DFT results

Compound & Symmetry & Method & Remark & Result \\
\hline
Sc2La2Sb2P & I4/mmm & r²SCAN+rVV10 & - & calculated band gap with SOC 0.00 eV \\
Hg4InAsSe4 & R3m & r²SCAN+rVV10 & - & formation energy from the elements -0.26 eV atom⁻¹ \\
RuTaP & Pnma & r²SCAN + SOC & The undoped crystal's own electrons and holes change the coefficient by 10 μV/K or more up to 10²¹ per cm³ at 300 K, up to 10²¹ at 600 K and up to 10²¹ at 900 K, and the second set's often at heavier doping and lower temperature too. Those values, of which some even have their sign reversed, hang on the overlap, and on giving electrons and holes the same relaxation time. r2SCAN can close a real gap. HSE06 gives these bands no gap & a-axis electrical conductivity per relaxation time σ/τ of the undoped material at 300 K 96 ×10¹⁸ per Ω m s; a-axis electrical conductivity per relaxation time σ/τ of the undoped material at 600 K 95 ×10¹⁸ per Ω m s; a-axis electrical conductivity per relaxation time σ/τ of the undoped material at 900 K 94 ×10¹⁸ per Ω m s; intrinsic b-axis conductivity per unit relaxation time (σb/τ) at T = 300 K 91 ×10¹⁸ per Ω m s; intrinsic b-axis conductivity per unit relaxation time (σb/τ) at T = 600 K 92 ×10¹⁸ per Ω m s; intrinsic b-axis conductivity per unit relaxation time (σb/τ) at T = 900 K 95 ×10¹⁸ per Ω m s \\
GaAu8Ag2 & C2/m & r²SCAN & - & average QTAIM atomic volume of Ag 15.5 Å3; average QTAIM atomic volume of Au 18.4 Å3; average QTAIM atomic volume of Ga 12.8 Å3 \\
AuAsTe & P-1 & r²SCAN+rVV10 & - & unscreened Drude plasma energy 4.02 eV; lowest principal unscreened plasma frequency 1.90 eV; position of the lowest plasmon resonance 16.29 eV; αs (opaque sample) 49 %; hyperbolic spectral bandwidth Δ(ħω) 0.17 eV \\
CuPt3Ca2Sb4 & P-4m2 & r²SCAN & - & intraband plasma frequency 4.04 eV; Fermi-surface rms average of vF 6.89 ×10⁵ m/s; interconnect figure of merit ρλ 22.4 ×10⁻¹⁶ Ω m²; lowest Drude plasma frequency 3.41 eV; highest plasma frequency ωp in any direction 4.32 eV; ρ × λ (best axis) 19.3 ×10⁻¹⁶ Ω m² \\
La2Rh3Sn & R-3m & r²SCAN & - & 5d-projected electron count per La site in the occupied bands 2.1; EF-referenced center of mass of the occupied La 5d partial DOS -2.67 eV; 4f-projected electron count per La site in the occupied bands 0.2; EF-referenced center of mass of the occupied La 4f partial DOS -1.93 eV; 4d-projected electron count per Rh site in the occupied bands 8.4; EF-referenced center of mass of the occupied Rh 4d partial DOS -2.40 eV \\
Tm2S3 & P21/m & r²SCAN & - & ΔE(VB1–VB2) 0.36 eV \\